First-principles data

crystal  space group  method  result
B2 HfRu  -  PET-MAD-S 1.6 (machine-learned potential)  cell volume 33.98 Å³; number of atoms in the cell 2
In4Te2SeS  Pm  MACE-MPA-0+D3(BJ) (machine-learned potential)  cell volume (8 atoms) 255.0 Å³
SiGeN$_2$O  P1, No. 1  MACE-MPA-0 (machine-learned potential)  cell volume (Z = 2) 126.5 Å³; volume per atom 12.65 Å³
Zr$_2$V$_2$Si$_3$  C2/m, No. 12  r2SCAN  cell volume (Z = 2) 222.3 Å³
GaAl$_2$BP$_4$  Pm, No. 6  PBEsol  cell volume (8 atoms) 143.0 Å³; volume per atom 17.87 Å³
orthorhombic tridymite (SiO$_2$)  C222$_1$, No. 20  Tersoff (force field)  cell volume 377.0 Å³; number of formula units Z 8
Li$_2$AgAuSnS$_4$  I222, No. 23  LDA  cell volume (Z = 2) 355.1 Å³
Ag$_3$GaSnO$_5$  P-1, No. 2  r²SCAN+rVV10  cell volume 1062 Å³; number of formula units Z 8
SrCo$_6$Ga$_{12}$  R-3m, No. 166  r2SCAN  cell volume (hexagonal axes, Z = 3) 867.5 Å³
SeS  P4/mmm, No. 123  LDA  cell volume (2 atoms) 37.72 Å³; volume per atom 18.86 Å³
Ta3VPt9Cu3  P-6m2  PBE  cell volume 245.6 Å³; number of formula units Z 1
cubic CaGeO$_3$ perovskite  -  r2SCAN  cell volume (5 atoms) 52.01 Å³; volume per atom 10.40 Å³
VTe$_2$  C2/m, No. 12  r²SCAN+rVV10  cell volume (6 atoms) 155.3 Å³
CaCdSe$_2$  P4/mmm, No. 123  PBEsol  cell volume (Z = 1) 95.86 Å³
KNa$_4$Cl$_5$  Immm, No. 71  PET-OMAD-S+D3(BJ) (machine-learned potential)  cell volume 450.7 Å³; number of atoms in the cell 20
Ba2GdFeO6  Fm-3m  r²SCAN+U  cell volume 561.6 Å³; number of formula units Z 4; volume per atom 14.04 Å³